Computed values

DFT-PBEsol run on ZrCo6Ge4Si2 (P-6m2) finished: conventional cell volume (Z = 1) = 162.0 Å³